Calculated properties

According to MACE-MPA-0 (machine-learned potential), Co2CuNi (R3m, #160) has a unit cell volume (hexagonal axes) of 134.5 Å³ and a number of formula units Z of 3.